Simulation summary

* TiBN2 (space group Pmc21): r2SCAN unit-cell volume (Z = 2) 69.76 Å³
* SrWAs3 (space group C2/m): r2SCAN conventional cell volume (20 atoms) 545.8 Å³
* Ga3InN4 (space group P3m1): GFN1-xTB (tight binding) volume of the unit cell 111.4 Å³, number of formula units Z 1
* SnO2 (space group C2/m): r2SCAN unit cell volume 336.5 Å³, number of formula units Z 8, volume per atom 14.02 Å³
* V2Sc2O7 (space group C2/m): PBEsol unit-cell volume (Z = 2) 276.3 Å³
* ordered Hf0.5Zr0.5NbO4 (space group I-42m): PBEsol volume of the conventional unit cell (24 atoms) 255.0 Å³, volume per atom 10.62 Å³
* Al4Ga4Fe4Sc (space group I4/mmm): r2SCAN cell volume V 370.8 Å³, number of formula units Z 2, volume per atom 14.26 Å³
* ordered NaGaS0.5Se1.5 (space group R3m): LDA conventional cell volume (hexagonal axes, 24 atoms) 572.9 Å³, volume per atom 23.87 Å³
* GaAs: CHGNet 0.3.0+D3(BJ) (machine-learned potential) unit-cell volume 179.1 Å³, number of formula units Z 4
* Pb2BaSb2 (space group Cmc21): PBE+D3 (remark: doubtful: it relaxed to a cell whose proportions differ from the given one's by over 8%) unit-cell volume (20 atoms) 741.9 Å³
* ordered In0.5Al0.5P (space group P-4m2): MACE-MPA-0+D3(BJ) (machine-learned potential) cell volume (4 atoms) 91.55 Å³
* Mo5Fe5Sr9NaO30 (space group I-4): r²SCAN+U unit cell volume (Z = 2) 1222 Å³